First-principles data

trigonal Pb2SiGe3 (P3m1) was studied in DFT (PBEsol), where its unit cell volume (12 atoms) equals 332.2 Å³.

trigonal AlGaN2 (P3m1) was studied in PBE+D3(BJ), where its unit cell volume equals 181.4 Å³ and its number of formula units Z equals 3.